Calculated properties

[r²SCAN shifted to the HSE06 gap] LiAl(SO4)2 (C2/m): RI at 589 nm (along b) = 1.61, index of refraction at 15° to the a-axis for a wavelength of 589 nm = 1.61, n (λ = 589 nm, E at 19° to c) = 1.63
[r²SCAN+rVV10 shifted to the HSE06 gap] NpI₂F (R3m): refractive index at 589 nm (E ⊥ c) = 2.17, RI at 589 nm (along c) = 2.21
[r²SCAN+rVV10 shifted to the HSE06 gap] ordered Rb₀.₅Na₂.₅P (Immm): refractive index along the a axis at 589 nm = 2.73, RI at 589 nm (along b) = 2.61, RI at 589 nm (along c) = 3.12
[r²SCAN shifted to the HSE06 gap] Na5IO4Cl2 (Amm2): refractive index along the a axis at 589 nm = 1.64, RI at 589 nm (along b) = 1.70, RI at 589 nm (along c) = 1.56
[r²SCAN shifted to the HSE06 gap] BaAlGeH (P3m1): refractive index at 589 nm (E ⊥ c) = 5.10, RI at 589 nm (along c) = 3.82
[r²SCAN+rVV10 shifted to the HSE06 gap] Rb₃Np₃ZrS₈ (R3̄m): refractive index at 589 nm (E ⊥ c) = 2.85, RI at 589 nm (along c) = 2.22
[r²SCAN shifted to the HSE06 gap] LiBaPuO₅ (C2/c): index of refraction at 31° to the a-axis for a wavelength of 589 nm = 2.15, RI at 589 nm (along b) = 2.16, n (λ = 589 nm, E at 54° to c) = 2.20
[r²SCAN shifted to the HSE06 gap] Na₂YRhO₄ (P2/m): refractive index at 589 nm nearly normal to the ab plane = 2.00, index of refraction at 5° to the a-axis for a wavelength of 589 nm = 2.14, RI at 589 nm (along b) = 2.26
[r²SCAN+rVV10 shifted to the HSE06 gap] Rb₂ZrCl₈ (C2/m): RI at 589 nm (along b) = 1.68, index of refraction at 22° to the a-axis for a wavelength of 589 nm = 1.69, n (λ = 589 nm, E at 45° to c) = 2.01
[r²SCAN shifted to the HSE06 gap] Rb₅VO₄F₂ (Amm2): refractive index along the a axis at 589 nm = 1.65, RI at 589 nm (along b) = 1.64, RI at 589 nm (along c) = 1.64
[r²SCAN shifted to the HSE06 gap] Ca₂Cu(PO₄)₂ (C2/m): n (λ = 589 nm, E at 9° to c) = 1.62, refractive index (589 nm, nearly ⊥ bc plane) = 1.69, RI at 589 nm (along b) = 1.71
[r²SCAN shifted to the HSE06 gap] Na₃NpZr₂N₆ (C2/m): refractive index at 589 nm normal to the ab plane = 2.58, refractive index along the a axis at 589 nm = 3.28, RI at 589 nm (along b) = 3.31
[r²SCAN+rVV10 shifted to the HSE06 gap] Ba₂MnZrSe₅ (Cmc2₁): refractive index along the a axis at 589 nm = 3.16, RI at 589 nm (along b) = 3.19, RI at 589 nm (along c) = 2.84
[r²SCAN+U+rVV10 shifted to the HSE06 gap] Rb₂LiVI₆ (C2/m): index of refraction at 15° to the a-axis for a wavelength of 589 nm = 2.38, n (λ = 589 nm, E at 21° to c) = 2.40, RI at 589 nm (along b) = 2.49
[r²SCAN shifted to the HSE06 gap] Li2ZrS3 (C2/m): refractive index at 589 nm normal to the ab plane = 2.67, RI at 589 nm (along b) = 2.88, refractive index along the a axis at 589 nm = 2.89
[r²SCAN shifted to the HSE06 gap] rubidium carnallite (RbMgCl₃·6H₂O): refractive index along the a axis at 589 nm = 1.50, RI at 589 nm (along c) = 1.51, RI at 589 nm (along b) = 1.52